CsRb2PO4 in I-42m was studied in MACE-MPA-0 (machine-learned potential), where its conventional cell volume equals 343.3 Å³ and its number of atoms in the cell equals 16.

Within DFT (r2SCAN), TiRh4 in I4/m is found to have a unit cell volume (10 atoms) of 139.8 Å³.

Within r2SCAN+D3(BJ), V3ZrS8 in R-3m is found to have a unit-cell volume (hexagonal axes) of 691.2 Å³ and a number of atoms in the cell of 36.

CaGaSn in P-6m2 was studied in DFT (r2SCAN), where its cell volume (6 atoms) equals 156.0 Å³.

Within DFT (r2SCAN), CsF3 in I4/mcm is found to have a unit cell volume (16 atoms) of 332.0 Å³.

Within HSE06+D3, SrLu2S4 in Pnma is found to have a cell volume V of 631.4 Å³ and a number of atoms in the cell of 28.

Within PET-OMat-S (machine-learned potential), Ti2CuAl in P2_1/m is found to have a cell volume of 123.2 Å³, a number of formula units Z of 2 and a volume per atom of 15.41 Å³.

NiAs-type CuSn in P63/mmc was studied in r2SCAN+rVV10, where its unit cell volume (Z = 2) equals 73.24 Å³.

Within r2SCAN+U, CaV2O(PO4)2 in Pnma is found to have a unit cell volume (Z = 4) of 672.6 Å³.

Within DFT (PBEsol), LiAuP2 in C2/m is found to have a volume of the conventional unit cell (8 atoms) of 146.9 Å³.

Ti2O3 in C2/m was studied in r2SCAN+rVV10, where its unit cell volume (20 atoms) equals 209.6 Å³ and its volume per atom equals 10.48 Å³.

Within DFT (r2SCAN), Ti3InN in Pm-3m is found to have a cell volume V of 73.08 Å³ and a number of atoms in the cell of 5.